DFT results

According to r2SCAN, Cr3RhN (Pm-3m) has a unit cell volume (5 atoms) of 60.55 Å³.
At the r2SCAN level, Y2Rh6BC (Fm-3m) shows a unit cell volume (Z = 4) of 577.2 Å³ and a volume per atom of 14.43 Å³.
At the PBEsol level, As5Mo4P (Cm, monoclinic) shows a volume of the unit cell of 341.4 Å³ and a number of formula units Z of 2.
According to r2SCAN, the rubidium palladium gold chloride RbPdAuCl4 (P-1, triclinic) has a volume of the conventional unit cell of 394.4 Å³ and a number of atoms in the cell of 14.
According to PBE0, zircon-type LuO4V (I41/amd, tetragonal) has a unit cell volume (Z = 4) of 307.2 Å³.
According to HSE06, AgCuAlGaSe2Te2 (C2) has a unit-cell volume of 420.5 Å³ and a number of atoms in the cell of 16.
At the MACE-MPA-0 (machine-learned potential) level, KU2Se6 (Immm) shows a conventional cell volume of 495.6 Å³ and a number of formula units Z of 2.
At the MACE-MPA-0 (machine-learned potential) level, NbCo3 intermetallic (Fmmm, orthorhombic) shows a cell volume V (16 atoms) of 198.9 Å³.
According to r2SCAN, MgInRhO4 (P4122) has a cell volume V of 332.9 Å³ and a number of formula units Z of 4.
According to r2SCAN, CoRhAl2 intermetallic (P4/mmm, tetragonal) has a cell volume of 50.00 Å³ and a number of atoms in the cell of 4.
According to r2SCANh, α-O6SrTa2 has a cell volume V (Z = 4) of 472.0 Å³ and a volume per atom of 13.11 Å³.
According to r2SCAN, the lead magnesium tin selenide PbMgSnSe3 (C2, monoclinic) has a unit-cell volume of 312.4 Å³ and a number of formula units Z of 2.
According to r2SCAN, the manganese cobalt iridium silicide Mn2Co3IrSi2 (P-4m2, tetragonal) has a cell volume V (Z = 1) of 93.04 Å³ and a volume per atom of 11.63 Å³.
According to r2SCAN, the niobium molybdenum oxide NbMoO5 (P4/nmm, tetragonal) has a unit cell volume of 196.0 Å³ and a number of atoms in the cell of 14.
According to PBEsol, Al2As5Ga2In2Sb (P1, triclinic) has a unit cell volume of 304.3 Å³ and a number of formula units Z of 1.
At the LDA level, the cesium rubidium sodium arsenide Cs3RbNa2As2 (P3m1, trigonal) shows a volume of the unit cell of 281.2 Å³ and a number of formula units Z of 1.